First-principles data

According to r2SCAN+rVV10, ThCl<sub>2</sub>F<sub>2</sub> (space group I4/m) has a unit cell volume (40 atoms) of 909.2 Å³ and a volume per atom of 22.73 Å³.
At the SevenNet-0 (machine-learned potential) level, Al<sub>6</sub>Cu<sub>2</sub>CoRu (space group P3m1) shows a unit cell volume (Z = 1) of 147.2 Å³.
According to PBEsol, Sn<sub>6</sub>NO (space group R-3) has a unit cell volume (hexagonal axes, Z = 3) of 507.0 Å³.
According to r2SCAN+U, Ti2NbO6 (space group P-31m) has a unit cell volume (Z = 1) of 96.39 Å³.
According to PBEsol, GaZn<sub>2</sub> (space group P-3m1) has a unit cell volume of 45.71 Å³ and a number of formula units Z of 1.
According to LDA, SnGe3Se8 (space group P-4) (remark: doubtful: it relaxed to a cell whose proportions differ from the given one's by over 8%) has a unit cell volume of 308.9 Å³ and a number of atoms in the cell of 12.
According to r2SCAN, LaBaSbO<sub>5</sub> (space group P2<sub>1</sub>/c) has a unit cell volume of 509.8 Å³, a number of formula units Z of 4 and a volume per atom of 15.93 Å³.
At the LDA level, CrF3 (space group R-3c) shows a unit cell volume (hexagonal axes) of 260.6 Å³ and a number of atoms in the cell of 24.
According to r2SCAN+D3(BJ), WO<sub>2</sub> (space group I4<sub>1</sub>/a) has a unit cell volume of 1059 Å³ and a number of atoms in the cell of 96.
At the MS-B86bl level, CaMg (space group Pm-3m) shows a unit cell volume of 65.23 Å³, a number of formula units Z of 1 and a volume per atom of 32.62 Å³.
According to LDA, Ti3NbAl2 (space group P4/mmm) has a unit cell volume of 94.41 Å³ and a number of formula units Z of 1.
According to r2SCAN, Zn<sub>6</sub>SeS<sub>5</sub> (space group P31m) has a unit cell volume (12 atoms) of 240.7 Å³.
According to r2SCAN+U, Ni2Co2O5 (space group Cm) has a unit cell volume (36 atoms) of 361.4 Å³.
At the r2SCAN level, Re<sub>2</sub>TaC<sub>2</sub> (space group Cmcm) shows a unit cell volume of 228.2 Å³ and a number of formula units Z of 4.
According to LDA, GeSe<sub>2</sub> (space group P3<sub>2</sub>21) has a unit cell volume of 224.6 Å³, a number of atoms in the cell of 9 and a volume per atom of 24.95 Å³.
At the PBE+U level, LiBaFeF6 (space group P-31c) shows a unit cell volume (Z = 2) of 275.8 Å³ and a volume per atom of 15.32 Å³.